| Crystal | Symmetry | System | Functional | Remark | Result |
|---|---|---|---|---|---|
| Cm3CdO4 | Pm-3m | - | HSEsol | not the ground state; doubtful | electronic density of states near the Fermi level (within about 0.4 eV) 0.289 states/eV per atom; spin polarization near the Fermi level -10.58 % |
| IrCu2Al9 | P4/mmm | neutral Cu vacancy, 48-atom cell | r²SCAN | - | electronic density of states near the Fermi level (within about 0.4 eV) 0.319 states/eV per atom |
| La2MnO4 | #69 | - | r²SCAN | - | electronic density of states near the Fermi level (within about 0.4 eV) 0.139 states/eV per atom; spin polarization near the Fermi level 15.69 %; largest local magnetic moment (spin contribution) 4.205 μB |
| In4NSb2As | #25 | - | PBEsol | - | electronic density of states near the Fermi level (within about 0.4 eV) 0.232 states/eV per atom; Hill-averaged shear modulus GH 19.62 GPa; Young's modulus (Voigt–Reuss–Hill average) 52.63 GPa; maximum zone-centre phonon frequency ω_max of the modelled cell 450.5 1/cm; energy of mixing ΔE_mix (reference states: In4NAs3 and In4NSb3, both in space group Pmm2) 32.87 meV atom⁻¹; Poisson's ratio (Hill) 0.341 |
| FeIr3 | Pm-3m | - | PBEsol | - | electronic density of states near the Fermi level (within about 0.4 eV) 1.208 states/eV per atom; spin polarization near the Fermi level 2.46 % |
| PdBi2 | #205 | - | SCAN | - | electronic density of states near the Fermi level (within about 0.4 eV) 0.451 states/eV per atom |
| orthorhombic MnAl6 | - | substitutional Si on the Al site (site 2 of 3), 2.78% Si | LDA | - | electronic density of states near the Fermi level (within about 0.4 eV) 0.325 states/eV per atom |
| Pd7Cu2 | #162 | - | rev-vdW-DF2 | - | electronic density of states near the Fermi level (within about 0.4 eV) 1.386 states/eV per atom |
| KSr2Nb3O9 | #164 | - | r²SCAN | - | electronic density of states near the Fermi level (within about 0.4 eV) 0.207 states/eV per atom |
| antiperovskite Co3PdN | - | neutral interstitial H, 35-atom cell | vdW-DF-cx | - | electronic density of states near the Fermi level (within about 0.4 eV) 1.125 states/eV per atom; spin polarization near the Fermi level -59.16 %; M_tot per cell 33.79 μB; largest local magnetic moment (spin contribution) 1.519 μB |
| Hf2CuAs4 | P-4m2 | neutral Cu vacancy, 28-atom cell | HSE06 | - | electronic density of states near the Fermi level (within about 0.4 eV) 0.181 states/eV per atom |
| Pd7Sn | Fm-3m | As substituting for Sn, 1 in 4 | PBEsol | - | electronic density of states near the Fermi level (within about 0.4 eV) 1.127 states/eV per atom |
| HfInSe2 | #160 | - | TASK | - | electronic density of states near the Fermi level (within about 0.4 eV) 0.363 states/eV per atom |
| Fe2As2O7 | #12 | - | PBEsol+SOC | - | electronic density of states near the Fermi level (within about 0.4 eV) 0.495 states/eV per atom; largest local magnetic moment (spin contribution) 3.627 μB; highest atom-resolved orbital moment mL in absolute value 0.067 μB |
| HfZrInN | #13 | 2 + 2 superlattice | r²SCAN | - | electronic density of states near the Fermi level (within about 0.4 eV) 0.383 states/eV per atom |
| TiPdGe | #189 | substitutional Hf on the Ti site, 16.7% Hf | vdW-DF3-opt1 | - | electronic density of states near the Fermi level (within about 0.4 eV) 0.591 states/eV per atom |